{"compound": "LiMn3AlO8", "space_group": "R-3m", "method": "HSE06", "unit-cell volume (hexagonal axes) [Å³]": 386.1, "number of formula units Z": 3, "volume per atom [Å³]": 9.900}
{"compound": "SnGeS4", "space_group": "Pc", "method": "PET-MAD-S 1.6 (machine-learned potential)", "unit cell volume [Å³]": 311.4, "number of atoms in the cell": 12}
{"compound": "Mg4Pd2GeSi", "space_group": "P-6m2", "method": "r2SCAN", "unit-cell volume [Å³]": 139.7, "number of formula units Z": 1}
{"compound": "PdPbSe", "space_group": "Pca21", "method": "r2SCAN", "volume of the conventional unit cell (Z = 4) [Å³]": 269.1}
{"compound": "Lu3Rh2In3Sn", "space_group": "P-6", "method": "PBE", "unit cell volume (Z = 1) [Å³]": 198.7}
{"compound": "LaInSb2", "space_group": "I41/amd", "method": "r2SCAN", "volume of the unit cell [Å³]": 1013, "number of atoms in the cell": 32}
{"compound": "pyrochlore Ca2Ru2O7", "method": "SevenNet-0 (machine-learned potential)", "conventional cell volume (88 atoms) [Å³]": 1095}
{"compound": "TaCo", "space_group": "P4/mmm", "method": "PBEsol", "unit cell volume [Å³]": 27.30, "number of formula units Z": 1}